Simulation summary

r2SCAN meta-GGA predicts that Ba3LaAg4 in P4/mmm has a volume-normalized absorption cross section of a small nanosphere in water (400–700 nm) of 24 μm²/μm³ and a volume-normalized absorption cross section of a small nanosphere in water (700–1350 nm) of 14 μm²/μm³.